Compound & Theory & Remark & Result \\
\hline
P2_1/c NdSe2(10-2) on R-3m CaGa2As2(10-14) & r2SCAN+rVV10 with HSE06 band edges & 4f levels left out & E_v(film) - E_v(substrate) -0.96 eV; E_c(film) - E_c(substrate) -0.92 eV \\
P-3m1 TiS2(0001) on F-43m TiPtSn(110) & r2SCAN+rVV10 with HSE06 band edges & - & E_v(film) - E_v(substrate) 0.21 eV; E_c(film) - E_c(substrate) -0.38 eV \\
I-42d CdGeAs2(110) on F-43m AlAs(110) & r2SCAN+rVV10 & not checked against measurements & E_v(film) - E_v(substrate) 0.54 eV; E_c(film) - E_c(substrate) -1.01 eV \\
P6_3mc CdS(10-10) on P-42_1m BaS3(101), lattice match 2 & r2SCAN+rVV10 with HSE06 band edges & - & E_v(film) - E_v(substrate) -0.445 eV; E_c(film) - E_c(substrate) -0.705 eV \\
I-42d AgAlSe2(110) on I-42d MgGeAs2(110) & r2SCAN+rVV10 with dielectric-dependent hybrid r2SCAN band edges & not checked against measurements & E_v(film) - E_v(substrate) -0.93 eV; E_c(film) - E_c(substrate) 0.17 eV \\
P-3m1 HfS2(0001) on P42/mmc PtS(110), fit 2 & r2SCAN+rVV10 with HSE06 band edges & - & E_v(film) - E_v(substrate) -1.32 eV; E_c(film) - E_c(substrate) -1.04 eV \\
F-43m InP(110) on Pm-3m BaZrO3(110) & r2SCAN+rVV10 with HSE06 band edges & - & E_v(film) - E_v(substrate) 2.64 eV; E_c(film) - E_c(substrate) -0.66 eV \\
I4/mmm Bi2O2Te(112) on P6_3/mmc WSe2(0001) & r2SCAN+rVV10 with HSE06 band edges & - & E_v(film) - E_v(substrate) 0.475 eV; E_c(film) - E_c(substrate) -0.739 eV \\
Fm-3m CaS(100) on P-3m1 CaZn2As2(10-11) & r2SCAN+rVV10 with HSE06 band edges & - & E_v(film) - E_v(substrate) -2.34 eV; E_c(film) - E_c(substrate) -0.16 eV \\
P-3m1 ZrSe2(0001) on F-43m BP(111)B & r2SCAN+rVV10 with HSE06 band edges & - & E_v(film) - E_v(substrate) -0.03 eV; E_c(film) - E_c(substrate) -1.13 eV \\
I-42d ZnSnAs2(110) on F-43m CuI(110) & r2SCAN+rVV10 with HSE06 band edges & not checked against measurements & E_v(film) - E_v(substrate) 0.39 eV; E_c(film) - E_c(substrate) -1.52 eV \\
R-3m CdCN2(01-12) on R-3 CaSnF6(01-12) & r2SCAN+rVV10 with HSE06 band edges & - & E_v(film) - E_v(substrate) 5.12 eV; E_c(film) - E_c(substrate) 0.74 eV \\
R-3m RbDyS2(10-14) on P4mm PbTiO3(210) & r2SCAN+rVV10 with HSE06 band edges & 4f levels left out & E_v(film) - E_v(substrate) 0.225 eV; E_c(film) - E_c(substrate) 0.507 eV \\
Fm-3m CaF2(111) on P-3m1 HfSe2(0001) & r2SCAN+rVV10 with HSE06 band edges & - & E_v(film) - E_v(substrate) -3.74 eV; E_c(film) - E_c(substrate) 4.76 eV \\
R-3c Al2O3(0001) on P-3m1 MgCl2(0001) & r2SCAN+rVV10 with HSE06 band edges & - & E_v(film) - E_v(substrate) 1.85 eV; E_c(film) - E_c(substrate) 3.04 eV \\
Pm-3m KMgF3(110) on I4/mmm Bi2O2Te(103) & r2SCAN+rVV10 with HSE06 band edges & - & E_v(film) - E_v(substrate) -5.56 eV \\
Fm-3m LiI(100) on P42/mnm TiO2(100) & r2SCAN+rVV10 with HSE06 band edges & - & E_v(film) - E_v(substrate) 2.86 eV; E_c(film) - E_c(substrate) 4.45 eV \\
R-3c FeBO3(0001) on P-3m1 HfS2(0001) & r2SCAN+rVV10 with HSE06 band edges & - & E_v(film) - E_v(substrate) -2.09 eV; E_c(film) - E_c(substrate) -0.21 eV \\
P-4m2 AlGaAs2(100) [zincblende (110)] on P-3m1 HfS2(0001) & r2SCAN+rVV10 with HSE06 band edges & - & E_v(film) - E_v(substrate) 1.18 eV; E_c(film) - E_c(substrate) 1.09 eV \\
P-3m1 La2O3(0001) on R-3m Bi2Te2S(0001) & r2SCAN+rVV10 with HSE06 band edges & - & E_v(film) - E_v(substrate) -1.55 eV \\
P-4m2 InGaSb2(112) [zincblende (110)] on I-42d AgInTe2(110), lattice match 2 & HSE06 & not checked against measurements & E_v(film) - E_v(substrate) 0.52 eV; E_c(film) - E_c(substrate) -0.17 eV \\
P-3m1 MgBr2(0001) on R-3 SbI3(0001) & r2SCAN+rVV10 with HSE06 band edges & - & E_v(film) - E_v(substrate) -1.60 eV; E_c(film) - E_c(substrate) 1.67 eV \\
P4/nmm LaOBr(001) on I41/a BaWO4(001) & r2SCAN+rVV10 with HSE06 band edges & - & E_v(film) - E_v(substrate) 0.74 eV; E_c(film) - E_c(substrate) -0.45 eV \\
P6_3/mmc InGaO3(0001) on P6_3/mmc AgCoO2(0001) & r2SCAN+rVV10 with HSE06 band edges & - & E_v(film) - E_v(substrate) -2.22 eV; E_c(film) - E_c(substrate) -1.72 eV \\
Pnma NdGaO3(110) on P4_2/mnm TiO2(101) & r2SCAN+rVV10 with HSE06 band edges & 4f levels left out & E_v(film) - E_v(substrate) -0.713 eV; E_c(film) - E_c(substrate) 1.59 eV \\
F-43m CdS(110) on Fddd SrN6(011) & r2SCAN+rVV10 with HSE06 band edges & - & E_v(film) - E_v(substrate) 0.628 eV; E_c(film) - E_c(substrate) -2.18 eV \\
Pnma GeSe(001) on Fm-3m BaO(100), lattice match 2 & r2SCAN+rVV10 with HSE06 band edges & - & E_v(film) - E_v(substrate) 1.01 eV; E_c(film) - E_c(substrate) -0.880 eV \\
Ia-3 Y2O3(110) on Pm-3m CsPbBr3(110) & r2SCAN+rVV10 with HSE06 band edges & - & E_v(film) - E_v(substrate) -2.51 eV \\
F-43m ZnSe(110) on Fm-3m Mg2Ge(111) & r2SCAN+rVV10 with HSE06 band edges & - & E_v(film) - E_v(substrate) -1.27 eV; E_c(film) - E_c(substrate) 0.653 eV \\
Fm-3m BaF2(110) on Pnnm RuSb2(010), lattice match 2 & r2SCAN+rVV10 with HSE06 band edges & - & E_v(film) - E_v(substrate) -4.66 eV; E_c(film) - E_c(substrate) 3.65 eV \\
I-42d ZnSnAs2(101) on I-42d CuInSe2(101), fit 2 & HSE06 & this method missed its lab check & E_v(film) - E_v(substrate) 0.05 eV; E_c(film) - E_c(substrate) -0.02 eV \\
P-4m2 Si3Ge(112) [diamond structure (110)] on I-42d CuAlS2(110) & r2SCAN+rVV10 with HSE06 band edges & not checked against measurements & E_v(film) - E_v(substrate) 1.70 eV \\